Simulation summary

| Formula | Space group | System | Method | Remark | Result |
|---|---|---|---|---|---|
| Cs₂HgGaI₃ | Immm | - | r2SCAN+rVV10 | - | electric field gradient Vzz at Cs -0.28 ×10²¹ V/m²; asymmetry parameter of the electric field gradient at Cs 0.60; magnitude of CQ(Cs) 0.023 MHz; highest NQR transition frequency for Cs 0.005 MHz; electric field gradient Vzz at Ga -20.1 ×10²¹ V/m²; asymmetry parameter of the electric field gradient at Ga 0.13 |
| NdCrOS₂ | C2/m | T = 300 K | r²SCAN | - | cubic anharmonic force as a percentage of the harmonic force at classical thermal displacements 15; percent 4-phonon contribution to τ⁻¹ of heat-carrying phonons 4; percentage of lattice thermal conductivity from wave-like tunnelling 2 |
| LaRu₂As₂ | P4/nmm | - | r²SCAN | - | bulk modulus 153 GPa |
| La₂ScCu | P4mm | - | r²SCAN | - | per-atom electron population of the occupied La(5d) states 2.5; DOS-weighted average of E − EF over occupied La 5d states -1.05 eV; per-atom electron population of the occupied La(4f) states 0.1; DOS-weighted average of E − EF over occupied La 4f states -0.70 eV; per-atom electron population of the occupied Sc(3d) states 1.8; DOS-weighted average of E − EF over occupied Sc 3d states -1.25 eV |
| calcium monouranate (CaUO₄) | Pca2₁ | - | r²SCAN | - | atomic volume 14.3 Å3/atom |
| PbFCl-type NdSF(001) on trigonal CaI₂(0001) | - | - | r2SCAN+rVV10 | - | separation work 0.230 J/m^2; minimum interfacial distance 3.81 angstrom; dipole-induced potential shift at the interface 0.422 eV |
| bismuth nickel oxide (BiNiO₃) | Imma | - | SevenNet-l3i5 (machine-learned potential) | doubtful: it relaxed to a cell whose proportions differ from the given one's by over 8%; without LO-TO splitting | highest optical phonon frequency at Γ 432 cm^-1 |
| MgAu₄Al | C2/m | (201̄) slab, top layer a half-occupied layer of Au, then Au and Al | r²SCAN | - | work function 4.69 eV |
| ordered In₀.₂₅Ga₀.₇₅N | Cm | nitrogen antisite on the gallium site (NGa), Wyckoff position 2a (0.5, 0, 0.5) | r2SCAN with HSE06 band edges | further charges may be stable | trap level Et − Ev (2+/+) 0.77 eV; trap depth Ec − Et (2+/+) 1.42 eV; trap level Et − Ev (+/0) 1.50 eV; trap depth Ec − Et (+/0) 0.69 eV |
| Zn₃GaRhO₆ | R3m | - | r²SCAN | - | electron Fröhlich coupling constant 0.895; electron polaron stabilization energy 55 meV; polaron effective mass m*p (electron) 0.40 m₀; average energy of the polar longitudinal-optic modes 61 meV |
| Ni₆CuAgAl₄ | I4/mmm | - | HSE06 | - | θD from elastic constants 429.6 K |
| Ti2CuSi4 | Cmcm | - | r²SCAN | - | plasma energy ħω_p 2.83 eV; root-mean-square Fermi velocity 3.75 ×10⁵ m/s; ρ0 × λ 24.9 ×10⁻¹⁶ Ω m²; minimum plasma frequency 1.70 eV; largest intraband plasma frequency 3.38 eV; product of bulk resistivity and mean free path (ρ0λ) along the optimal axis 17.7 ×10⁻¹⁶ Ω m² |
| SrCu₉Si₂ | I4₁/amd | (210) slab | RPBE | - | E_ads(H) from RPBE -0.41 eV |
| KVMo₂O₈ | C2/c | - | r2SCAN+U | - | effective density of states in the valence band at 300 K 6.7e+20 cm^-3; splitting between the top valence band and the next same-spin band 0.00 eV; energy separation between the spin-up and spin-down valence-band maxima 2.15 eV |
| SrLaTa2O3N3 | Cm | - | r²SCAN | - | electron Fröhlich coupling constant α 1.34; electron Fröhlich polaron binding energy E_pol 98.1 meV; mp* (large electron polaron) 0.679 m₀; Fröhlich coupling constant for holes 1.55; hole Fröhlich polaron binding energy E_pol 114.8 meV; hole large-polaron effective mass 0.936 m₀ |
| C₄H₂ClF₆N₃O | P1̄ | - | r2SCAN+rVV10 | - | average Bader charge of C 1.50 e; average Bader charge of H 0.56 e; average Bader charge of O -0.77 e; average Bader charge of N -0.74 e; average Bader charge of Cl -0.14 e; average Bader charge of F -0.67 e |
| Ho2Cu2O5 | Pna21 | - | r2SCAN+U | 4f levels left out | energy above the ground-state hull 20 meV atom⁻¹; density ρ 7.69 g/cc; total moment (4f moments not included) 0.00 μB per formula unit |
| Ca₃MnN₃ | Cmcm | - | r²SCAN | - | computed minimum direct energy gap 0.71 eV |
| NiAu₃ | P4/mmm | -4.5% biaxial strain in (001), no Poisson relaxation | GGA-PBEsol | without LO-TO splitting | highest optical phonon frequency at Γ 269 cm^-1 |
| AgZnGaTe₃ | Cm | - | r2SCAN+rVV10 | - | silver phonon band centre 83 cm^-1; zinc phonon band centre 138 cm^-1; gallium phonon band centre 159 cm^-1; tellurium phonon band centre 114 cm^-1 |
| Fd-3m ZrMo2(100) on P2/c YTaO4(001) | - | - | r2SCAN+rVV10 with HSE06 band edges | this method failed a lab check: a barrier's change between two metals on one substrate | electron barrier height 1.30 eV; hole barrier height 4.33 eV |
| Hf₃Ru₅B₂ | P4/mbm | - | r²SCAN | - | average Bader charge of Hf 1.65 e; average Bader charge of Ru -0.86 e; average Bader charge of B -0.32 e |
| Sr2ScPd4Ga3 | P-4m2 | - | r²SCAN | - | atomic volume 20.6 Å3/atom |
| WNi₂Ir₂ | C2/m | - | r²SCAN | - | DOS at the Fermi level 1.10 per eV per atom |